r²SCAN predicts that B1 Ga2 La1 Ru2 in P4/mmm has a unscreened plasma energy of free electrons of 2.71 eV, a lowest plasmon of 14.93 eV, a sunlight absorbed by an opaque piece of 50 %, a daylight through a 10 nm film of 32 %, a width of hyperbolic range of 0.00 eV and a mean interband ε2 from 800 to 2500 nm of 33. r²SCAN gives LaAu2ZnAl2 in P-3m1 a unscreened plasma energy of free electrons of 5.17 eV, a least unscreened plasma energy over polarisations of 3.78 eV, a lowest plasmon of 12.90 eV, a plasmonic quality −ε1/ε2 at 633 nm of 0.23, a sunlight absorbed by an opaque piece of 39 % and a daylight through a 10 nm film of 25 %. r²SCAN predicts that Al1 Ti6 Zn5 in Cmmm has a unscreened plasma energy of free electrons of 2.44 eV, a lowest plasmon of 15.53 eV, a plasmonic quality −ε1/ε2 at 633 nm of 0.05, a sunlight absorbed by an opaque piece of 45 %, a daylight through a 10 nm film of 22 % and a width of hyperbolic range of 0.00 eV. r²SCAN predicts that Ge1 La2 Rh2 Si1 in P4mm has a unscreened plasma energy of free electrons of 2.10 eV, a lowest plasmon of 13.86 eV, a sunlight absorbed by an opaque piece of 48 %, a daylight through a 10 nm film of 27 %, a width of hyperbolic range of 0.00 eV and a mean interband ε2 from 800 to 2500 nm of 32. r²SCAN gives Co2 Ge2 Tm1 in I4/mmm a unscreened plasma energy of free electrons of 3.13 eV, a least unscreened plasma energy over polarisations of 3.03 eV, a lowest plasmon of 17.40 eV, a plasmonic quality −ε1/ε2 at 633 nm of 0.01, a sunlight absorbed by an opaque piece of 47 % and a daylight through a 10 nm film of 35 %. r²SCAN gives Al1 Ir1 Nb1 Ni1 in I$\bar{4}$m2 a unscreened plasma energy of free electrons of 1.52 eV, a least unscreened plasma energy over polarisations of 1.25 eV, a lowest plasmon of 20.76 eV, a sunlight absorbed by an opaque piece of 45 %, a daylight through a 10 nm film of 18 % and a width of hyperbolic range of 0.00 eV. r²SCAN gives Ir1 Ni8 in I4/mmm a unscreened plasma energy of free electrons of 5.68 eV, a least unscreened plasma energy over polarisations of 5.60 eV, a plasmonic quality −ε1/ε2 at 633 nm of 0.60, a sunlight absorbed by an opaque piece of 27 %, a daylight through a 10 nm film of 17 % and a width of hyperbolic range of 0.00 eV. r²SCAN predicts that Ba2 Ge1 Pd1 in Amm2 has a unscreened plasma energy of free electrons of 2.09 eV, a least unscreened plasma energy over polarisations of 1.14 eV, a lowest plasmon of 8.50 eV, a sunlight absorbed by an opaque piece of 56 %, a daylight through a 10 nm film of 34 % and a width of hyperbolic range of 0.00 eV.